r2SCAN meta-GGA gives Ta₅Nb₆Pd [Immm, orthorhombic] a hyperbolic bandwidth of 0.00 eV and an interband ε2 averaged over 800–2500 nm of 57. r2SCAN+rVV10 predicts that RbPdSe [C2/m, monoclinic] has a hyperbolic bandwidth of 1.84 eV and an interband ε2 averaged over 800–2500 nm of 1.3. r2SCAN meta-GGA predicts that AcMg2Au [Cmcm] has a hyperbolic bandwidth of 0.00 eV and an interband ε2 averaged over 800–2500 nm of 36. r2SCAN meta-GGA predicts that Ca₃YPd₄ [P4/mmm, tetragonal] has a hyperbolic bandwidth of 0.00 eV and an interband ε2 averaged over 800–2500 nm of 36. r2SCAN+rVV10 predicts that Zr₂TeSe₂ [Immm, orthorhombic] has a hyperbolic bandwidth of 0.34 eV and an interband ε2 averaged over 800–2500 nm of 6.4. r2SCAN meta-GGA gives La2Cu5Zn [Cmcm] a hyperbolic bandwidth of 0.00 eV and an interband ε2 averaged over 800–2500 nm of 50. r2SCAN meta-GGA gives CaZn₁₂ [I4/mmm, tetragonal] a hyperbolic bandwidth of 0.00 eV and an interband ε2 averaged over 800–2500 nm of 57. r2SCAN meta-GGA predicts that Ta₄CoRh [P4/mcc, tetragonal] has a hyperbolic bandwidth of 0.00 eV and an interband ε2 averaged over 800–2500 nm of 59.